Compound & Symmetry & Theory & Mean clamped-ion dielectric constant & Isotropically averaged refractive index n(λ → ∞) \\
\hline
RbCN & Pmmn & AK13 & 1.855 & 1.362 \\
K$_{3}$TaS$_{2}$Se$_{2}$ & Fmm2 & r2SCAN+D3(BJ) & 3.716 & 1.928 \\